crystal & space group & system & theory & result \\
\hline
Ag1 As1 Cu1 O4 & I$\bar{4}$, #82 & - & PBEsol & ΔE$_{f}$ -0.8 eV atom⁻¹ \\
Bi1 Cu1 S4 Sn1 & Imma, #74 & holes & HSE06+SOC & thermoelectric power (TEP) at 900 K with doping of 1e+18 per cubic centimetre -112 uV/K; thermoelectric power (TEP) at 900 K with doping of 1e+19 per cubic centimetre -49 uV/K; thermoelectric power (TEP) at 900 K with doping of 1e+20 per cubic centimetre 274 uV/K; thermoelectric power (TEP) at 900 K with doping of 1e+21 per cubic centimetre 151 uV/K \\
Ge1 Ni2 O7 Tl1 V1 & R$\bar{3}$, #148 & - & r2SCAN+U & density 5.91 g cm⁻³; decomposition energy ΔE$_{d}$ (compound minus competing phases) 29 meV per atom \\
Ca1 Ga4 Ni1 Pd2 & R$\bar{3}$m, #166 & - & r2SCAN & R(450 nm) 46 %; R(550 nm) 52 %; R(633 nm) 53 %; R(650 nm) 55 % \\
Mg4 Ni5 Sb4 & R3m, #160 & - & PBEsol & density 6.64 g cm⁻³; decomposition energy ΔE$_{d}$ (compound minus competing phases) 13 meV per atom; N(E$_{F}$) 0.45 per eV per atom \\
TiCrAs & P-62m & (10-11) surface & r2SCAN & surface energy γ 1.6 J/m² \\
Ta2Te3 & P21/m & sheet, 2 layers & r2SCAN+D3(BJ) & energy of cleavage 0.5 J/m² \\
Sr2PdAl & R3m & - & r2SCAN+rVV10 & energy above the convex hull 33 meV per atom; cohesion energy 3.49 eV atom⁻¹; density 3.80 g cm⁻³ \\
Nb4 Ta3 V1 & P4/mmm, #123 & - & r2SCAN & Ta 5d orbital occupancy per atom 4.0; tantalum 5d band centre (filled states only, Fermi level at zero) -1.67 eV; Nb 4d orbital occupancy per atom 4.3; niobium 4d band centre (filled states only, Fermi level at zero) -1.77 eV; V 3d orbital occupancy per atom 3.8; vanadium 3d band centre (filled states only, Fermi level at zero) -1.54 eV \\
K2 Li1 O4 Sb1 & I$\bar{4}$, #82 & - & r2SCAN & energy above the convex hull 41 meV per atom; cohesion energy 3.94 eV atom⁻¹; density 3.47 g cm⁻³; E$_{form}$ (SOC) -1.790 eV atom⁻¹ \\
baddeleyite-type HfO$_{2}$ & - & complex formed by a N atom occupying an O lattice site and an Y atom occupying a Hf lattice site (NO–YHf) & r2SCAN & ε(+4/+3) − E$_{v}$ -0.01 eV \\
Cu3 Ir2 & R$\bar{3}$m, #166 & 193Ir Mössbauer spectrum & r2SCAN & δ(Ir) relative to metallic Ir 0.25 mm/s \\
Ca7 Cl2 H12 & P$\bar{6}$, #174 & electrons & HSE06+SOC & (PF/τ)_max (300 K) 8.4 ×10¹⁰ W/(m K² s); (PF/τ)_max (600 K) 24 ×10¹⁰ W/(m K² s); (PF/τ)_max (900 K) 34 ×10¹⁰ W/(m K² s) \\
K6 O5 Pb2 & P$\bar{1}$, #2 & temp. 300 K & r2SCAN & lattice component of thermal conductivity (κ$_{l}$) 1.0 W/(m K); lattice thermal conductivity κ$_{l}$ in the absence of isotopic disorder 1.0 W/(m K); phonon thermal conductivity for a grain size of 100 nm 0.81 W/(m K); thermal diffusivity α (lattice only) 0.62 mm²/s; heat capacity at constant volume (C$_{v}$) 1.66 MJ/(m³ K); heat-capacity-weighted anharmonic phonon linewidth as a percentage of frequency 4.5 \\
NbMnNiPt & Pmmm & - & r2SCAN & V/N 14 Å³/atom \\
SrCr3(P2O7)2 & P21/c & - & r2SCAN+U & energy above the convex hull 42 meV per atom; density 3.60 g cm⁻³ \\
CaNiGe2O6 & C2/c & - & r2SCAN+U & bulk modulus K 114 GPa \\
Al1 Ba2 Bi1 Se5 & Cmc2$_{1}$, #36 & - & r2SCAN+rVV10 and r2SCAN & maximum effective transverse piezoelectric coefficient e$_{31}$,f 0.40 C/m²; maximum thin-film energy harvesting figure of merit 1.2 GPa \\
Y3Ir2AuIn3 & P-62m & - & r2SCAN & phonon energy at 50% accumulation of the 77 K electrical resistivity 10 meV \\
zircon-type LuVO$_{4}$ & I4$_{1}$/amd, #141 & (100) surface plane & r2SCAN & surface ionization energy 7.7 eV \\
Ca1 Sr1 Te6 & P$\bar{4}$, #81 & - & LDA & m$_{h}$* (harmonic average over directions) 0.555 m0 \\
Ti2Ga3Al4 & C2/m & - & r2SCAN & NN Al–Al separation 2.67 Å; closest Ti–Ga contact distance 2.67 Å; NN Ga–Ga separation 2.69 Å \\
Cr1 La1 S3 & Pnma, #62 & - & r2SCAN & DOS effective mass m$_{d}$* of the conduction band 0.61 m0; effective density of states in the conduction band at 300 K 1.2e+19 cm^-3; E(next same-spin CB) − E(lowest CB) 0.31 eV; hole eff. mass 0.53 m0; hole density-of-states effective mass 0.59 m0; hole effective density of states (Nv) at 300 K 1.1e+19 cm^-3 \\
SrCo2Fe(PO4)3 & Imma & - & r2SCAN+U & closest P–O contact distance 1.52 Å; closest Fe–O contact distance 1.97 Å; closest Co–O contact distance 2.09 Å; closest Sr–O contact distance 2.66 Å \\